CdSnAsP (I2<sub>1</sub>2<sub>1</sub>2<sub>1</sub>), temperature: 300 by Boltzmann equation in PET-MAD, on a structure that the potential relaxed and DFT didn't -> average κ<sub>L</sub> at 300 K (MLIP, BTE) 11.62 W/m·K, κ<sub>ph</sub> at 300 K along the most thermally conductive direction, from the BTE using a machine learning potential (MLP) 11.95 W/m·K, Boltzmann-transport lattice thermal conductivity κ<sub>l</sub> along the poorest-conducting direction at 300 K from a machine-learned force field 11.42 W/m·K, highest-to-lowest directional ratio of lattice thermal conductivity κ<sub>l</sub> at 300 K obtained by solving the BTE with a machine learning potential (MLP) 1.05, mean phonon thermal conductivity κ<sub>ph</sub> at 300 K for isotopically pure material (Boltzmann transport, machine-learned force field) 11.85 W/m·K, mode-averaged relative phonon linewidth ⟨Γ/ω⟩ (MLFF + BTE, 300 K) 1.16 %
Be10Si3O16 (Pmn21), temperature: 300 by Boltzmann equation in PET-MAD, on a structure that the potential relaxed and DFT didn't -> average κ<sub>L</sub> at 300 K (MLIP, BTE) 72.54 W/m·K, κ<sub>ph</sub> at 300 K along the most thermally conductive direction, from the BTE using a machine learning potential (MLP) 96.08 W/m·K, Boltzmann-transport lattice thermal conductivity κ<sub>l</sub> along the poorest-conducting direction at 300 K from a machine-learned force field 60.44 W/m·K, highest-to-lowest directional ratio of lattice thermal conductivity κ<sub>l</sub> at 300 K obtained by solving the BTE with a machine learning potential (MLP) 1.59, mean phonon thermal conductivity κ<sub>ph</sub> at 300 K for isotopically pure material (Boltzmann transport, machine-learned force field) 73.30 W/m·K, mode-averaged relative phonon linewidth ⟨Γ/ω⟩ (MLFF + BTE, 300 K) 0.28 %
CaSnB<sub>2</sub>O<sub>6</sub> (R-3), temperature: 300 by Boltzmann equation in PET-MAD, on a structure that the potential relaxed and DFT didn't -> average κ<sub>L</sub> at 300 K (MLIP, BTE) 10.88 W/m·K, κ<sub>ph</sub> at 300 K along the most thermally conductive direction, from the BTE using a machine learning potential (MLP) 12.40 W/m·K, Boltzmann-transport lattice thermal conductivity κ<sub>l</sub> along the poorest-conducting direction at 300 K from a machine-learned force field 7.84 W/m·K, highest-to-lowest directional ratio of lattice thermal conductivity κ<sub>l</sub> at 300 K obtained by solving the BTE with a machine learning potential (MLP) 1.58, mean phonon thermal conductivity κ<sub>ph</sub> at 300 K for isotopically pure material (Boltzmann transport, machine-learned force field) 11.18 W/m·K, mode-averaged relative phonon linewidth ⟨Γ/ω⟩ (MLFF + BTE, 300 K) 1.30 %
GeWMo<sub>2</sub>O<sub>8</sub> (Cm), temperature: 300 by Boltzmann equation in PET-MAD, on a structure that the potential relaxed and DFT didn't -> average κ<sub>L</sub> at 300 K (MLIP, BTE) 14.95 W/m·K, κ<sub>ph</sub> at 300 K along the most thermally conductive direction, from the BTE using a machine learning potential (MLP) 16.99 W/m·K, Boltzmann-transport lattice thermal conductivity κ<sub>l</sub> along the poorest-conducting direction at 300 K from a machine-learned force field 11.42 W/m·K, highest-to-lowest directional ratio of lattice thermal conductivity κ<sub>l</sub> at 300 K obtained by solving the BTE with a machine learning potential (MLP) 1.49, mean phonon thermal conductivity κ<sub>ph</sub> at 300 K for isotopically pure material (Boltzmann transport, machine-learned force field) 15.30 W/m·K, mode-averaged relative phonon linewidth ⟨Γ/ω⟩ (MLFF + BTE, 300 K) 0.84 %